Q: What does DFT (r2SCAN) give for Li4PdGeO6 (C2)?
A: The hole mass 11° off [101] is 2.9 m_0, the hole effective mass along the b axis is 3.4 m_0 and the hole mass 11° off [10−1] is 9.8 m_0.

Task: estimate the r2SCAN+rVV10 result for Rb2HfS4 (Pbca).
Answer: hole effective mass along the a axis 0.40 m_0 and mh* (∥ c) 28 m_0

Task: estimate the r2SCAN+rVV10 result for RbK2PaS4 (P2/m).
Answer: hole effective mass along the b axis 1.1 m_0, effective mass of holes at 8° to the c-axis 1.3 m_0 and effective mass of holes at 8° to the bc-plane normal 1.7 m_0

Q: What does DFT (r2SCAN) give for Ca7V3N9 (P21/m)?
A: The effective mass of holes at 3° to the bc-plane normal is 1.2 m_0, the effective mass of holes at 3° to the c-axis is 12 m_0 and the hole effective mass along the b axis is 12 m_0.